1. YGeTe [#164]: r2SCAN+D4 unit cell volume (Z = 2) 174.0 Å³
2. pyrochlore Bi2Pt2O7: r2SCAN meta-GGA conventional cell volume (88 atoms) 1133 Å³
3. Zr3Rh2NiGa3 [#189]: HISS volume of the unit cell 146.0 Å³, number of formula units Z 1
4. C8H5ClN4 [#2]: HSE06+D3(BJ) unit cell volume (Z = 2) 407.1 Å³